Simulation summary

crystal	space group	system	experiment	functional	result
Na2YAcSe4	P2/m	-	-	r²SCAN+rVV10	electrons per atom (filled shells, Y 4d) 1.7; electrons per atom (filled shells, Ac 6d) 1.9; electrons per atom (filled shells, Ac 5f) 0.5; band centre from the valence band top (filled shells, Ac 5f) -2.06 eV; electrons per atom (filled shells, Se 4p) 4.8; band centre from the valence band top (filled shells, Se 4p) -1.33 eV
α-Al$_{2}$O$_{3}$	R-3c	Rh atom occupying an Al lattice site	-	r²SCAN, against HSE06's band edges	defect's donor level, below the conduction-band bottom 6.15 eV; defect's acceptor level, above the valence-band top 5.58 eV; defect's deepest level, from the nearer band edge 2.51 eV; peak of the defect's emission 4.08 eV; defect's classical barrier to capture 2.78 eV
8H-SiC	-	at 4 GPa	SiC (8H, P63mc) at ambient pressure: band gap = 2.86 eV (indirect, exciton gap)	r²SCAN+D4	calculated band gap 2.13 eV
hexagonal ZnAuV$_{4}$C$_{2}$	P-6m2	-	-	r2SCAN	field gradient Vzz (Zn) -7.43 ×10²¹ V/m²; field gradient's asymmetry (Zn) 0.00; quadrupole coupling size (Zn) 21.9 MHz; highest NQR line (Zn) 6.58 MHz; field gradient's asymmetry (C) 0.00